First-principles data

Sr3P4O13 in P-1, no. 2, valence-band holes by HSE06+SOC (remark: The holes are so heavy that they may hop rather than move in bands, which the calculation assumes) => S (900 K, doping 1e+18 cm⁻³) 774 μV K⁻¹, S (900 K, doping 1e+19 cm⁻³) 576 μV K⁻¹, S (900 K, doping 1e+20 cm⁻³) 377 μV K⁻¹, S (900 K, doping 1e+21 cm⁻³) 176 μV K⁻¹
Ba2P2S6 in P21/c, electrons by r2SCAN+SOC => S (900 K, doping 1e+18 cm⁻³) -751 μV K⁻¹, S (900 K, doping 1e+19 cm⁻³) -553 μV K⁻¹, S (900 K, doping 1e+20 cm⁻³) -354 μV K⁻¹, S (900 K, doping 1e+21 cm⁻³) -158 μV K⁻¹
CaSnO3 in Imma, holes by HSE06+SOC => S (900 K, doping 1e+18 cm⁻³) 854 μV K⁻¹, S (900 K, doping 1e+19 cm⁻³) 656 μV K⁻¹, S (900 K, doping 1e+20 cm⁻³) 458 μV K⁻¹, S (900 K, doping 1e+21 cm⁻³) 266 μV K⁻¹
SnCu2O3 in Imm2, no. 44, electrons as charge carriers by r2SCAN+SOC (remark: The undoped crystal's own electrons and holes change the coefficient by 10 μV/K or more up to 10²¹ per cm³ at 300 K, up to 10²¹ at 600 K and up to 10²¹ at 900 K, and the second set's often at heavier doping and lower temperature too. Those values hang on the overlap, and on giving electrons and holes the same relaxation time. r2SCAN can close a real gap. HSE06 gives these bands no gap) => S (900 K, doping 1e+18 cm⁻³) -26 μV K⁻¹, S (900 K, doping 1e+19 cm⁻³) -26 μV K⁻¹, S (900 K, doping 1e+20 cm⁻³) -31 μV K⁻¹, S (900 K, doping 1e+21 cm⁻³) -65 μV K⁻¹
ordered Ba0.5Sr0.5AgSeF in P4mm, no. 99, electrons as charge carriers by r2SCAN+SOC => S (900 K, doping 1e+18 cm⁻³) -498 μV K⁻¹, S (900 K, doping 1e+19 cm⁻³) -303 μV K⁻¹, S (900 K, doping 1e+20 cm⁻³) -130 μV K⁻¹
ZnTaO3 in P-1, electrons by HSE06+SOC => S (900 K, doping 1e+18 cm⁻³) -672 μV K⁻¹, S (900 K, doping 1e+19 cm⁻³) -474 μV K⁻¹, S (900 K, doping 1e+20 cm⁻³) -282 μV K⁻¹, S (900 K, doping 1e+21 cm⁻³) -120 μV K⁻¹
Sr2TeS in R-3m, holes by HSE06+SOC => S (900 K, doping 1e+18 cm⁻³) 583 μV K⁻¹, S (900 K, doping 1e+19 cm⁻³) 386 μV K⁻¹, S (900 K, doping 1e+20 cm⁻³) 206 μV K⁻¹, S (900 K, doping 1e+21 cm⁻³) 90 μV K⁻¹
BaP3 in C2/m, holes by HSE06+SOC => S (900 K, doping 1e+18 cm⁻³) 679 μV K⁻¹, S (900 K, doping 1e+19 cm⁻³) 553 μV K⁻¹, S (900 K, doping 1e+20 cm⁻³) 357 μV K⁻¹, S (900 K, doping 1e+21 cm⁻³) 170 μV K⁻¹